Computed values

With HSE06, we obtain for Fe2O5Zr in Cmcm a computed lowest direct bandgap of 3.71 eV.
Calculations on O12Se3Y2 in R-3c with HSE06 yield a computed lowest direct bandgap of 6.39 eV and a computed band gap with SOC of 6.39 eV.